{"compound": "trigonal V5Mo", "space_group": "P-3m1, no. 164", "method": "WC", "unit cell volume (Z = 1) [Å³]": 80.98}
{"compound": "tetragonal SrAg2Si2", "space_group": "I4/mmm, no. 139", "method": "DFT-r2SCAN", "unit cell volume [Å³]": 201.8, "number of formula units Z": 2}
{"compound": "hexagonal V2InC", "space_group": "P6_3/mmc, no. 194", "method": "DFT-r2SCAN", "unit cell volume [Å³]": 105.9, "number of atoms in the cell": 8}
{"compound": "BaFe8Sc15S32", "space_group": "R-3m", "method": "DFT-r2SCAN", "unit cell volume (hexagonal axes) [Å³]": 3545, "number of atoms in the cell": 168}